Computed values

1. orthorhombic K2AuSb (100) surface (space group Cmcm, orthorhombic), K-terminated, with AuSb beneath, from the bulk band edges: HSE06 surface ionization potential 2.20 eV
2. orthorhombic Sr3Se2S (010) surface (space group Immm, orthorhombic), Sr3Se2S-terminated, with Sr3Se2S beneath, from the bulk band edges: r2SCAN+rVV10 surface ionization potential 4.77 eV
3. tetragonal Cs2PdHgCl6 (100) surface (space group I4/mmm, tetragonal), slab thickness = 14.8 Å: r²SCAN surface ionization potential 6.22 eV
4. triclinic C12H12CdN12 (001) surface (space group P-1, triclinic), N-terminated, with C (out of CH) and C beneath, from the bulk band edges: HSE06 surface ionization potential 8.07 eV